Simulation summary

## Sr2Au5Sn3 (Ibam, #72)
r²SCAN results
average volume per atom: 24 A^3/atom

## Lu2AgP2O (C2/m, #12)
GGA-PBEsol results
average volume per atom: 17 A^3/atom

## C11H12ClFN2O2 (P-1)
r²SCAN+rVV10 results
average volume per atom: 9 A^3/atom

## Sc2CuAgSn2S6 (Cm), +1% uniaxial strain along [100]
PET-OMAD-S (machine-learned potential) results
average volume per atom: 20 A^3/atom